{"compound": "rhombohedral ZnHg3S2Te2", "space_group": "R3m, no. 160", "method": "vdW-DF2", "cell volume (hexagonal axes) [Å³]": 793.5, "number of formula units Z": 3, "volume per atom [Å³]": 33.06}
{"compound": "tetragonal V4MoAl", "space_group": "P4/mmm, no. 123", "method": "HSE06", "cell volume [Å³]": 82.37, "number of formula units Z": 1}